DFT results

formula; space group; case; functional; formation energy with Fermi level at valence band top (charge +2) [eV]; formation energy with Fermi level at valence band top (charge 0) [eV]; formation energy with Fermi level at valence band top (charge -1) [eV]
CaGe4O9; C2; N on O's site, site 2a at 0 0.23 0, in the growth that favours it most; r²SCAN with HSE06 band edges; 0.11; 2.80; 5.31